Computed values

r2SCAN run on MnCu4Sn intermetallic (F-43m) finished: isochoric heat capacity (50 K) = 51.6 J/(mol K), isochoric heat capacity (100 K) = 103.2 J/(mol K), isochoric heat capacity (200 K) = 134.4 J/(mol K), isochoric heat capacity (298 K) = 142.2 J/(mol K), isochoric heat capacity (600 K) = 147.6 J/(mol K), isochoric heat capacity (1000 K) = 148.8 J/(mol K)
r2SCAN+U run on B1 Cr3 O6 (Pnma) finished: isochoric heat capacity (50 K) = 7 J/(mol K), isochoric heat capacity (100 K) = 38 J/(mol K), isochoric heat capacity (200 K) = 110 J/(mol K), isochoric heat capacity (298 K) = 159 J/(mol K), isochoric heat capacity (600 K) = 218 J/(mol K), isochoric heat capacity (1000 K) = 237 J/(mol K)
r2SCAN run on Cs2PtTeO6 (P-3m1) finished: isochoric heat capacity (50 K) = 66 J/(mol K), isochoric heat capacity (100 K) = 100 J/(mol K), isochoric heat capacity (200 K) = 159 J/(mol K), isochoric heat capacity (298 K) = 195 J/(mol K), isochoric heat capacity (600 K) = 232 J/(mol K), isochoric heat capacity (1000 K) = 243 J/(mol K)
r2SCAN run on hexagonal LiZnSb (P63mc) finished: isochoric heat capacity (50 K) = 24.9 J/(mol K), isochoric heat capacity (100 K) = 50.7 J/(mol K), isochoric heat capacity (200 K) = 66.9 J/(mol K), isochoric heat capacity (298 K) = 71.1 J/(mol K), isochoric heat capacity (600 K) = 73.8 J/(mol K), isochoric heat capacity (1000 K) = 74.4 J/(mol K)
r2SCAN run on Pt5AgSi (P4/mmm) finished: isochoric heat capacity (50 K) = 73.5 J/(mol K), isochoric heat capacity (100 K) = 125.3 J/(mol K), isochoric heat capacity (200 K) = 156.8 J/(mol K), isochoric heat capacity (298 K) = 165.9 J/(mol K), isochoric heat capacity (600 K) = 172.2 J/(mol K), isochoric heat capacity (1000 K) = 173.6 J/(mol K)
r2SCAN run on SrCaF4 (strontium calcium fluoride) (I41/amd) finished: isochoric heat capacity (50 K) = 19.2 J/(mol K), isochoric heat capacity (100 K) = 66.6 J/(mol K), isochoric heat capacity (200 K) = 117.0 J/(mol K), isochoric heat capacity (298 K) = 133.2 J/(mol K), isochoric heat capacity (600 K) = 145.2 J/(mol K), isochoric heat capacity (1000 K) = 148.2 J/(mol K)
r2SCAN run on Sr2BiInO6 (strontium bismuth indium oxide) (P21/c) finished: isochoric heat capacity (50 K) = 43 J/(mol K), isochoric heat capacity (100 K) = 106 J/(mol K), isochoric heat capacity (200 K) = 177 J/(mol K), isochoric heat capacity (298 K) = 208 J/(mol K), isochoric heat capacity (600 K) = 237 J/(mol K), isochoric heat capacity (1000 K) = 245 J/(mol K)
r2SCAN run on Bi6 O8 S1 (R-3) finished: isochoric heat capacity (50 K) = 111 J/(mol K), isochoric heat capacity (100 K) = 190 J/(mol K), isochoric heat capacity (200 K) = 279 J/(mol K), isochoric heat capacity (298 K) = 320 J/(mol K), isochoric heat capacity (600 K) = 358 J/(mol K), isochoric heat capacity (1000 K) = 368 J/(mol K)
r2SCAN run on As1 F1 O4 Ti1 (C2/c) finished: isochoric heat capacity (50 K) = 18.2 J/(mol K), isochoric heat capacity (100 K) = 51.8 J/(mol K), isochoric heat capacity (200 K) = 100.1 J/(mol K), isochoric heat capacity (298 K) = 126.7 J/(mol K), isochoric heat capacity (600 K) = 158.2 J/(mol K), isochoric heat capacity (1000 K) = 168.0 J/(mol K)
r2SCAN run on sodium hexafluorobismuthate (NaBiF6) (R-3) finished: isochoric heat capacity (50 K) = 52.0 J/(mol K), isochoric heat capacity (100 K) = 100.0 J/(mol K), isochoric heat capacity (200 K) = 148.0 J/(mol K), isochoric heat capacity (298 K) = 170.4 J/(mol K), isochoric heat capacity (600 K) = 191.2 J/(mol K), isochoric heat capacity (1000 K) = 196.0 J/(mol K)
r2SCAN run on Ba3 C3 Ir1 N3 (P63/m) finished: isochoric heat capacity (50 K) = 73 J/(mol K), isochoric heat capacity (100 K) = 119 J/(mol K), isochoric heat capacity (200 K) = 165 J/(mol K), isochoric heat capacity (298 K) = 190 J/(mol K), isochoric heat capacity (600 K) = 221 J/(mol K), isochoric heat capacity (1000 K) = 236 J/(mol K)
r2SCAN+rVV10 run on S1 Si1 Te1 (P21/c) finished: isochoric heat capacity (50 K) = 24.0 J/(mol K), isochoric heat capacity (100 K) = 39.6 J/(mol K), isochoric heat capacity (200 K) = 57.0 J/(mol K), isochoric heat capacity (298 K) = 64.8 J/(mol K), isochoric heat capacity (600 K) = 72.0 J/(mol K), isochoric heat capacity (1000 K) = 73.8 J/(mol K)
r2SCAN run on Sc2Fe3Si (scandium iron silicide) (P63/mmc) finished: isochoric heat capacity (50 K) = 16.2 J/(mol K), isochoric heat capacity (100 K) = 69.0 J/(mol K), isochoric heat capacity (200 K) = 120.0 J/(mol K), isochoric heat capacity (298 K) = 135.0 J/(mol K), isochoric heat capacity (600 K) = 145.8 J/(mol K), isochoric heat capacity (1000 K) = 148.2 J/(mol K)
r2SCAN+U run on Sr2HoMoO6 (strontium holmium molybdenum oxide) (P21/c) finished: isochoric heat capacity (50 K) = 43 J/(mol K), isochoric heat capacity (100 K) = 103 J/(mol K), isochoric heat capacity (200 K) = 172 J/(mol K), isochoric heat capacity (298 K) = 205 J/(mol K), isochoric heat capacity (600 K) = 236 J/(mol K), isochoric heat capacity (1000 K) = 244 J/(mol K)
r2SCAN run on Cu1 Gd3 S7 Si1 (P63) finished: isochoric heat capacity (50 K) = 72 J/(mol K), isochoric heat capacity (100 K) = 158 J/(mol K), isochoric heat capacity (200 K) = 239 J/(mol K), isochoric heat capacity (298 K) = 268 J/(mol K), isochoric heat capacity (600 K) = 290 J/(mol K), isochoric heat capacity (1000 K) = 296 J/(mol K)
r2SCAN run on CsC2N5 (C2/c) finished: isochoric heat capacity (50 K) = 52.0 J/(mol K), isochoric heat capacity (100 K) = 76.0 J/(mol K), isochoric heat capacity (200 K) = 96.8 J/(mol K), isochoric heat capacity (298 K) = 116.0 J/(mol K), isochoric heat capacity (600 K) = 156.8 J/(mol K), isochoric heat capacity (1000 K) = 179.2 J/(mol K)